Calculations on Mg₅Cd₂₄GeSe₃₀ in C2, no. 5 with HSEsol yield a unit cell volume (120 atoms) of 3318 Å³.

Calculations on VTa₂Si₂ in P4/mbm, no. 127 with mBEEF yield a unit cell volume (10 atoms) of 145.0 Å³.

Calculations on MoB in P21/m with r2SCAN yield a unit cell volume of 41.32 Å³ and a number of atoms in the cell of 4.

Calculations on InAlBAs3 in Cm with PBEsol yield a unit cell volume of 249.8 Å³ and a number of formula units Z of 2.

Calculations on Np₂Co₂In in P4/mbm, no. 127 with r2SCAN yield a unit cell volume (10 atoms) of 193.7 Å³ and a volume per atom of 19.37 Å³.

With PBEsol, we obtain for Mg₂PbSe₄ in I4̄2m, no. 121 a unit cell volume of 396.5 Å³ and a number of formula units Z of 2.

With r2SCAN, we obtain for cubic Laves phase PuPt₂ a unit cell volume (24 atoms) of 457.1 Å³ and a volume per atom of 19.04 Å³.

Calculations on CoMn₂RuN₄ in P1, no. 1 with r2SCAN yield a unit cell volume (8 atoms) of 84.40 Å³.

Calculations on TiMo in Cmmm, no. 65 with PET-OMat-S (machine-learned potential) yield a unit cell volume of 63.78 Å³ and a number of atoms in the cell of 4.

With HSE06, we obtain for LaInBiN in P6₃mc, no. 186 a unit cell volume of 208.6 Å³ and a number of formula units Z of 2.

With PET-OMAD-S (machine-learned potential), we obtain for magnesium germanium nitride in R3m, no. 160 a unit cell volume (hexagonal axes) of 143.7 Å³ and a number of atoms in the cell of 12.

With r2SCAN+rVV10, we obtain for Ba₅Sb₄ in Cmce, no. 64 a unit cell volume (36 atoms) of 1466 Å³.